First-principles data

Within r2SCAN meta-GGA, ScZn₂Sn [P4/mmm, no. 123] is found to have a volume of 18.2 Å³ per atom.
Cs₃IBr [P2₁/m, no. 11] was studied in r2SCAN+rVV10, where its magnetic moment equals 0.06 μB per atom.